First-principles data

## CsNaTiO3 in Cmcm, Cs vacancy (V_Cs)
r²SCAN with HSE06 band edges results
remark: further charges may be stable
number of singly occupied orbitals in the 0 charge state: 1
number of singly occupied orbitals in the -1 charge state: 0.00

## Fe2Ga in P63/mmc
r²SCAN results
ε_2 at 3 eV excluding the intraband (Drude) term: 11
ε_2 at 5 eV excluding the intraband (Drude) term: 6.7